La2RhAl7 intermetallic (P-4m2); DFT-r2SCAN; 450 nm reflectance: 52 %; 550 nm reflectance: 62 %; 633 nm reflectance: 63 %; 650 nm reflectance: 63 %
GaSn intermetallic (Pm-3m); DFT-r2SCAN; DOS at EF with SOC: 0.49 per eV per atom